DFT results

crystal & symmetry & system & theory & theoretical bandgap [eV] \\
\hline
Sr2FeO2Cl2 & I4/mmm & - & r2SCAN+rVV10 & 0.00 \\
SnGe5Si2 & Cmm2 & (001) biaxial strain, ε = +3% & DFT-PBEsol & 0.00 \\
Sr23SnNb4O32 (strontium tin niobium oxide) & Cm & - & hybrid DFT (HSE06) & 1.15 \\
BaSrBiSbO6 & R3 & - & DFT (r2SCAN) & 2.55 \\